Calculated properties

At the vdW-DF-cx level, ScPd (space group Pm-3m) shows a cell volume (Z = 1) of 34.96 Å³.

According to PBEsol, CsInMo2O8 (space group P-3m1) has a cell volume of 238.2 Å³, a number of atoms in the cell of 12 and a volume per atom of 19.85 Å³.

At the r2SCAN level, Na3Sc2ZrO6 (space group C2/m) shows a cell volume of 284.6 Å³, a number of formula units Z of 2 and a volume per atom of 11.86 Å³.

According to r2SCAN+rVV10, Ba8As2S5 (space group I4/mmm) has a cell volume of 1095 Å³ and a number of formula units Z of 2.

According to r2SCAN, Fe6CoSi (space group R-3m) has a cell volume (hexagonal axes) of 274.6 Å³, a number of atoms in the cell of 24 and a volume per atom of 11.44 Å³.

At the PBEsol level, SnGe3Si2N8 (space group R-3m) shows a cell volume (hexagonal axes) of 416.4 Å³, a number of formula units Z of 3 and a volume per atom of 9.914 Å³.

At the PET-OMat-S (machine-learned potential) level, LiSbTe2 (space group Fd-3m) shows a cell volume (64 atoms) of 1843 Å³.

According to LDA, MgGeO2 (space group Amm2) has a cell volume (8 atoms) of 90.97 Å³.

At the r2SCAN level, LiGeTe2 (space group P-1) shows a cell volume of 703.7 Å³, a number of atoms in the cell of 24 and a volume per atom of 29.32 Å³.

At the optB88-vdW level, B2 MgAg (space group Pm-3m) shows a cell volume (2 atoms) of 36.66 Å³.

At the HSEsol level, Ge5TeSe4 (space group C2/m) shows a cell volume of 445.8 Å³ and a number of formula units Z of 2.

According to r2SCAN+rVV10, Cs3Na2InI6 (space group C2/m) has a cell volume (24 atoms) of 1079 Å³.

According to SevenNet-0 (machine-learned potential), Na (space group P63/mmc) has a cell volume (2 atoms) of 75.06 Å³ and a volume per atom of 37.53 Å³.

According to r2SCAN, Ti3In (space group P4/mmm) has a cell volume (Z = 1) of 72.55 Å³ and a volume per atom of 18.14 Å³.

According to PBE, Au (space group Fm-3m) has a cell volume of 71.72 Å³ and a number of atoms in the cell of 4.

According to CHGNet 0.3.0 (machine-learned potential), Mg2HgCo3O6 (space group P3m1) has a cell volume of 130.9 Å³ and a number of atoms in the cell of 12.